Calculated properties

Task: estimate the r2SCAN+U result for NiAgLi₂Cl₆ in #1.
Answer: separation of the two highest valence bands in the VBM spin channel 0.03 eV

Task: estimate the r2SCAN+rVV10 result for RhFr₄O₄ in #12.
Answer: separation of the two highest valence bands in the VBM spin channel 0.26 eV

Task: estimate the r2SCAN+U result for Fe₆OF₁₁ in #8.
Answer: separation of the two highest valence bands in the VBM spin channel 0.22 eV and separation of the valence-band edges of the two spin channels 0.03 eV

Q: What does r2SCAN+U give for VCrMg₁₄O₁₆ in #123?
A: The separation of the two highest valence bands in the VBM spin channel is 0.52 eV.

Q: What does r2SCAN give for KBaRhO3 in C2/m?
A: The separation of the two highest valence bands in the VBM spin channel is 0.01 eV.

Q: What does r2SCAN give for Hg₂BaF₈ in #5?
A: The separation of the two highest valence bands in the VBM spin channel is 0.00 eV.

Task: estimate the r2SCAN+U result for KUCl6 in C2.
Answer: separation of the two highest valence bands in the VBM spin channel 0.28 eV and separation of the valence-band edges of the two spin channels 0.32 eV

Task: estimate the r2SCAN+U+rVV10 result for MnKBr₂F in #123.
Answer: separation of the two highest valence bands in the VBM spin channel 0.12 eV

Task: estimate the r2SCAN+U result for CrZrF6 in I4/mmm.
Answer: separation of the two highest valence bands in the VBM spin channel 1.08 eV

Q: What does r2SCAN+U give for CoSrO₂Br in #63?
A: The separation of the two highest valence bands in the VBM spin channel is 0.29 eV.

Q: What does r2SCAN give for Mg6MnN5 in P63/mcm?
A: The separation of the two highest valence bands in the VBM spin channel is 0.00 eV.

Task: estimate the r2SCAN+rVV10 result for NiTaCs₂S₄ in #70.
Answer: separation of the two highest valence bands in the VBM spin channel 0.06 eV

Task: estimate the r2SCAN+U result for UNa₂KBr₆ in #146.
Answer: separation of the two highest valence bands in the VBM spin channel 0.00 eV and separation of the valence-band edges of the two spin channels 2.44 eV

Task: estimate the r2SCAN result for IrZnSbO₆ in #102.
Answer: separation of the two highest valence bands in the VBM spin channel 0.02 eV

Q: What does r2SCAN+U give for VCa₂O₃ in #71?
A: The separation of the two highest valence bands in the VBM spin channel is 0.04 eV.

Q: What does r2SCAN+U give for PuFeSrO₅ in #15?
A: The separation of the two highest valence bands in the VBM spin channel is 0.06 eV.

Task: estimate the r2SCAN result for PdS₂O₇ in #14.
Answer: separation of the two highest valence bands in the VBM spin channel 0.00 eV

Task: estimate the r2SCAN+U result for wurtzite MnO in #186.
Answer: separation of the two highest valence bands in the VBM spin channel 0.00 eV

Q: What does r2SCAN+U give for CrYF₅ in #14?
A: The separation of the two highest valence bands in the VBM spin channel is 0.00 eV.

Task: estimate the r2SCAN+U+rVV10 result for Co₂SbBr₈ in #12.
Answer: separation of the two highest valence bands in the VBM spin channel 0.13 eV

Task: estimate the r2SCAN+U result for Ni₂Ti₃VP₆O₂₄ in #1.
Answer: separation of the two highest valence bands in the VBM spin channel 2.58 eV and separation of the valence-band edges of the two spin channels 0.92 eV

Q: What does r2SCAN+U give for TlCrS₂O₈ in #12?
A: The separation of the two highest valence bands in the VBM spin channel is 0.04 eV.

Task: estimate the r2SCAN result for Zn₄Gd₈Ba₅O₂₁ in #87.
Answer: separation of the two highest valence bands in the VBM spin channel 0.02 eV

Task: estimate the r2SCAN result for PuBa₂NaO₆ in #225.
Answer: separation of the two highest valence bands in the VBM spin channel 0.00 eV